Calculated properties

| Formula | Symmetry | Functional | Result |
|---|---|---|---|
| C3 Nb4 Si3 Ti2 | C2/c | r²SCAN | partial DOS of Ti 3d states at E_F per eV and Ti atom 0.78; partial DOS of Nb 4d states at E_F per eV and Nb atom 0.73; partial DOS of Si 3p states at E_F per eV and Si atom 0.24; partial DOS of C 2p states at E_F per eV and C atom 0.063 |
| ordered Ba0.5Sr0.5AgIn | P-3m1 | r²SCAN | partial DOS of Ba 5d states at E_F per eV and Ba atom 0.52; partial DOS of Sr 4d states at E_F per eV and Sr atom 0.52; partial DOS of Ag 4d states at E_F per eV and Ag atom 0.058; partial DOS of In 5s states at E_F per eV and In atom 0.029; partial DOS of In 5p states at E_F per eV and In atom 1.21 |
| Se6 Ta1 Ti2 | P-31m | r2SCAN+rVV10 | partial DOS of Ti 3d states at E_F per eV and Ti atom 0.99; partial DOS of Ta 5d states at E_F per eV and Ta atom 0.85; partial DOS of Se 4p states at E_F per eV and Se atom 0.11 |
| Ni5GaAl4 | P4/mmm | r²SCAN | partial DOS of Ni 3d states at E_F per eV and Ni atom 0.46; partial DOS of Ga 4s states at E_F per eV and Ga atom 0.049; partial DOS of Ga 4p states at E_F per eV and Ga atom 0.24; partial DOS of Al 3p states at E_F per eV and Al atom 0.23 |
| Cu1 Nb2 Pt9 | P4/mmm | r²SCAN | partial DOS of Nb 4d states at E_F per eV and Nb atom 0.29; partial DOS of Pt 5d states at E_F per eV and Pt atom 0.42; partial DOS of Cu 3d states at E_F per eV and Cu atom 0.28 |
| Mn1 O2 Te1 | R-3m | r2SCAN+U | partial DOS of Mn 3d states at E_F per eV and Mn atom 0.28; partial DOS of Te 5s states at E_F per eV and Te atom 0.047; partial DOS of Te 5p states at E_F per eV and Te atom 0.33; partial DOS of O 2p states at E_F per eV and O atom 0.21 |
| Ir1 Sn8 Sr4 | Pmm2 | r²SCAN | partial DOS of Sr 4d states at E_F per eV and Sr atom 0.38; partial DOS of Ir 5d states at E_F per eV and Ir atom 0.43; partial DOS of Sn 5s states at E_F per eV and Sn atom 0.048; partial DOS of Sn 5p states at E_F per eV and Sn atom 0.40 |
| Sb1 Sc4 Te3 | Cmmm | r2SCAN+rVV10 | partial DOS of Sc 3d states at E_F per eV and Sc atom 1.07; partial DOS of Sb 5s states at E_F per eV and Sb atom 0.005; partial DOS of Sb 5p states at E_F per eV and Sb atom 0.056; partial DOS of Te 5s states at E_F per eV and Te atom 0.005; partial DOS of Te 5p states at E_F per eV and Te atom 0.063 |